Calculated properties

With Stillinger-Weber (force field), we obtain for Cd$_4$SSe$_2$Te (Amm2) a unit cell volume of 454.6 Å³ and a number of formula units Z of 2.
Calculations on MoCdTe$_2$ (Cm) with r2SCAN+rVV10 yield a conventional cell volume of 4368 Å³, a number of formula units Z of 36 and a volume per atom of 30.33 Å³.
Calculations on Cu3Ir4 (I4/mmm) with DFT (PBEsol) yield a volume of the conventional unit cell (14 atoms) of 183.1 Å³ and a volume per atom of 13.08 Å³.
Calculations on YInSc$_2$N$_4$ (C2/m) with PET-OMat-S (machine-learned potential) yield a volume of the unit cell (Z = 2) of 203.3 Å³.
With r2SCAN meta-GGA, we obtain for ZrGeH (Cmcm) a unit cell volume (Z = 4) of 161.9 Å³.
Calculations on SnGaZr$_6$ (P-6m2) with PET-OMat-S (machine-learned potential) yield a volume of the conventional unit cell of 173.0 Å³ and a number of formula units Z of 1.
Calculations on Pd$_3$W (I4/mmm) with EAM (force field) yield a cell volume V (8 atoms) of 125.9 Å³ and a volume per atom of 15.73 Å³.
With PET-MAD-S 1.6 (machine-learned potential), we obtain for Sr$_2$Li$_3$NaSe$_4$ (Cm) a conventional cell volume of 488.6 Å³, a number of atoms in the cell of 20 and a volume per atom of 24.43 Å³.
Calculations on CuPO$_3$ (I-4m2) with DFT (PBE) yield a unit-cell volume of 972.8 Å³ and a number of atoms in the cell of 40.
Calculations on Ga$_3$InP$_3$Sb (R3m) with PET-OMAD-S (machine-learned potential) yield a unit-cell volume (hexagonal axes) of 561.5 Å³, a number of atoms in the cell of 24 and a volume per atom of 23.39 Å³.
Calculations on Ti$_2$LaNaO$_6$ (C2/m) with HSE06 hybrid DFT yield a conventional cell volume (Z = 2) of 318.5 Å³ and a volume per atom of 15.92 Å³.
With r2SCAN meta-GGA, we obtain for MgVN2 (R-3m) a unit cell volume (hexagonal axes, Z = 3) of 110.6 Å³ and a volume per atom of 9.215 Å³.
Calculations on AuSrBa$_2$ (P4/mmm) with HSE06 hybrid DFT yield a unit cell volume (Z = 1) of 184.7 Å³ and a volume per atom of 46.16 Å³.
Calculations on Pb$_6$S$_5$Te (C2/m) with r2SCAN meta-GGA yield a unit-cell volume of 673.8 Å³ and a number of formula units Z of 2.
With r2SCAN+rVV10, we obtain for Cs2NaSbF6 (Fm-3m) a cell volume (40 atoms) of 728.4 Å³.
Calculations on C$_{14}$H$_{10}$CuI$_2$O$_5$ (P-1) with r2SCAN+rVV10 yield a unit cell volume of 778.9 Å³, a number of atoms in the cell of 64 and a volume per atom of 12.17 Å³.
With r2SCAN+D3(BJ), we obtain for Cu3Au-type Ir$_3$Ta a unit cell volume of 58.61 Å³, a number of formula units Z of 1 and a volume per atom of 14.65 Å³.
Calculations on Hf$_4$CN$_3$ (Cmmm) with DFT (PBE) yield a unit-cell volume (Z = 2) of 191.6 Å³.
Calculations on Au$_2$Cs$_4$SbP (Amm2) with DFT (PBEsol) yield a conventional cell volume of 591.5 Å³ and a number of formula units Z of 2.
With r2SCAN meta-GGA, we obtain for SnAlMn$_4$Ge (P4mm) a unit cell volume of 220.5 Å³ and a number of atoms in the cell of 14.
With DFT (PBE), we obtain for AlGa$_3$NSb$_3$ (P3m1) a cell volume V of 204.4 Å³ and a number of formula units Z of 1.
Calculations on Zn$_2$Ir$_2$La (P4/mmm) with r2SCAN meta-GGA yield a unit-cell volume of 94.55 Å³ and a number of atoms in the cell of 5.
Calculations on Hg$_2$Cd$_6$Se$_5$Te$_3$ (P3m1) with r2SCAN meta-GGA yield a cell volume of 502.3 Å³, a number of formula units Z of 1 and a volume per atom of 31.39 Å³.
With r2SCAN meta-GGA, we obtain for AlNi$_2$Hf$_2$Sb (P-4m2) a volume of the unit cell of 214.8 Å³ and a number of formula units Z of 2.
With SG4, we obtain for GaIn$_3$As$_3$P (R3m) a volume of the unit cell (hexagonal axes) of 625.0 Å³ and a number of atoms in the cell of 24.
Calculations on Hg2MgO3 (Cmc21) with r2SCAN meta-GGA yield a volume of the conventional unit cell (24 atoms) of 372.4 Å³.
With r2SCAN+rVV10, we obtain for NaCs$_2$Cl (I4$_1$/amd) a volume of the unit cell of 936.2 Å³, a number of atoms in the cell of 16 and a volume per atom of 58.51 Å³.
With r2SCAN meta-GGA, we obtain for Au$_2$Rh$_3$Zr (P-3m1) a conventional cell volume (48 atoms) of 767.5 Å³.
Calculations on Pb$_3$MgS$_2$Se$_2$ (R-3m) with r2SCAN meta-GGA yield a unit cell volume (hexagonal axes, 24 atoms) of 616.9 Å³ and a volume per atom of 25.70 Å³.
Calculations on CsCl-type PdSc with r2SCAN meta-GGA yield a cell volume (Z = 1) of 35.74 Å³ and a volume per atom of 17.87 Å³.
With DFT (PBEsol), we obtain for SiSn (P3m1) a unit cell volume of 214.5 Å³ and a number of atoms in the cell of 8.
Calculations on SnBa$_2$Br$_3$Cl$_3$ (P2$_1$2$_1$2$_1$) with HSEsol yield a cell volume (36 atoms) of 1065 Å³.